Simulation summary

Task: estimate the phonons alone in PBEsol, at 300 K result for PdAs₂ [Pnnm].
Answer: mean free path of electrons at 300 K 15.0 nm